formula, space group, method, remark, result
Zr2IrCo, R-3m, PET-OMat-S (machine-learned potential), -, unit cell volume (hexagonal axes) 207.3 Å³; number of atoms in the cell 12; volume per atom 17.27 Å³
Ge1 Si1, P21, r²SCAN, -, volume of the conventional unit cell 682.2 Å³; number of formula units Z 16
Ru-Pt compound RuPt, P4/mmm, r2SCAN+rVV10, -, conventional cell volume 28.42 Å³; number of formula units Z 1; volume per atom 14.21 Å³
MoPdSi, Pnma, r²SCAN, -, cell volume 170.9 Å³; number of atoms in the cell 12
Cd1 Pb2 S2 Se1, Immm, r²SCAN, -, volume of the unit cell 304.0 Å³; number of atoms in the cell 12
Hf3 S5 Te5 Zr2, P3m1, PBE+D3(BJ), -, cell volume V (15 atoms) 376.6 Å³
LaAl2Si2 (lanthanum aluminum silicide), Fmmm, PET-OMat-S (machine-learned potential), -, unit-cell volume (20 atoms) 391.7 Å³
As1 Ga3 P1 Sb1, P1, PET-OMat-S (machine-learned potential), -, volume of the conventional unit cell (6 atoms) 148.0 Å³
T1-Mo5Si3, -, SCAN, -, unit cell volume (Z = 4) 451.5 Å³
CaNiF6 (calcium nickel fluoride), R-3, r²SCAN, -, conventional cell volume (hexagonal axes) 303.9 Å³; number of atoms in the cell 24
Sr-Ag-Al compound SrAg6Al2, P4/mmm, r²SCAN, -, unit cell volume (Z = 1) 181.2 Å³; volume per atom 20.13 Å³
Al1 Au1 S1 Se1, Cc, r²SCAN, -, unit-cell volume 369.8 Å³; number of atoms in the cell 16
TmAu3, Pmmn, HSEsol, -, conventional cell volume 148.7 Å³; number of formula units Z 2
ZnNiP (zinc nickel phosphide), P4/nmm, PET-OMat-S (machine-learned potential), -, unit cell volume (6 atoms) 80.34 Å³
Hf-Zr compound Hf2Zr, P-62m, r²SCAN, -, unit cell volume (6 atoms) 136.4 Å³; volume per atom 22.74 Å³
Al2 In4 N3 Sb3, P3m1, vdW-DF2, -, volume of the unit cell 303.8 Å³; number of atoms in the cell 12; volume per atom 25.32 Å³
Sr2CaO3 (strontium calcium oxide), P-3m1, r²SCAN, -, cell volume (Z = 1) 96.68 Å³; volume per atom 16.11 Å³
Co8FeS8 (cobalt iron sulfide), Fm-3m, r²SCAN, -, cell volume (Z = 4) 910.5 Å³
LaAu2BiS4 (lanthanum gold bismuth sulfide), P2/m, MACE-MPA-0 (machine-learned potential), doubtful: it relaxed to a cell whose proportions differ from the given one's by over 8%, volume of the conventional unit cell (8 atoms) 185.2 Å³
Ge1 Ni1 Pd1 Si1, Pm, PET-OMat-S (machine-learned potential), -, unit-cell volume 230.4 Å³; number of atoms in the cell 16; volume per atom 14.40 Å³
Hf2WC3 (hafnium tungsten carbide), P-3m1, BLYP, -, unit cell volume (6 atoms) 72.86 Å³; volume per atom 12.14 Å³
Hf6C3O2, C2/m, r²SCAN, -, unit cell volume (Z = 2) 289.8 Å³
Te, Pmma, vdW-DF-cx, doubtful, unit-cell volume (4 atoms) 126.7 Å³
Co-Ir-Be compound CoIr3Be3, R-3, r²SCAN, -, volume of the conventional unit cell (hexagonal axes) 459.9 Å³; number of atoms in the cell 42; volume per atom 10.95 Å³
TiNbN2 (titanium niobium nitride), Pmma, GGA-PBEsol, -, volume of the unit cell 79.12 Å³; number of atoms in the cell 8
NaBa2O(BO3), C2/c, r²SCAN, -, volume of the unit cell 508.8 Å³; number of atoms in the cell 32; volume per atom 15.90 Å³
Ba-Sr-Zn compound BaSr2Zn4, Immm, PET-OMat-S (machine-learned potential), -, unit-cell volume 433.0 Å³; number of atoms in the cell 14
NaMnO4 (sodium manganese oxide), C2/m, GGA-PBE, -, unit cell volume 555.8 Å³; number of atoms in the cell 24
MgSiO3, R3c, SevenNet-0+D3(BJ) (machine-learned potential), -, "unit cell volume (hexagonal axes, Z = 6) 251.6 Å³; volume per atom 8.386 Å³"
ferroselite (FeSe2), -, GGA-PBE, -, cell volume V (6 atoms) 101.6 Å³
CrRh2Te4 (chromium rhodium telluride), C2/m, GGA-PBEsol, -, unit cell volume 303.7 Å³; number of atoms in the cell 14; volume per atom 21.70 Å³
Sc4In5Al2, P2/m, r²SCAN, -, volume of the conventional unit cell (Z = 1) 236.9 Å³